Computed values

1. Mo3MnB4 (space group Pm): r2SCAN unit cell volume (8 atoms) 80.16 Å³
2. ZnPbS2 (space group Pmmn): LDA unit-cell volume 163.5 Å³, number of atoms in the cell 8
3. Y3CuO6 (space group P-1): MACE-MPA-0 (machine-learned potential) conventional cell volume (10 atoms) 133.6 Å³
4. Ni2CuAl4 (space group R-3m): MACE-MPA-0 (machine-learned potential) conventional cell volume (hexagonal axes) 282.6 Å³, number of atoms in the cell 21
5. silver metasilicate (Ag2SiO3) (space group Cmc2_1): r2SCAN conventional cell volume (Z = 4) 322.8 Å³, volume per atom 13.45 Å³
6. Li3FeHP2O8 (space group P-1): r2SCAN+U unit cell volume 142.2 Å³, number of formula units Z 1
7. Sr2Pt2In (space group C2/c): PBEsol unit cell volume 489.1 Å³, number of atoms in the cell 20
8. diphosphorus trisulfide (P2S3) (space group P2_1/m): LDA volume of the unit cell (Z = 2) 188.3 Å³